Formula	Space group	System	Method	Softest optical mode frequency at q = 0 (negative if unstable) [cm-1]
Cu5Al	Cmmm	on the lattice of Ni5Al	GGA-PBEsol	183.9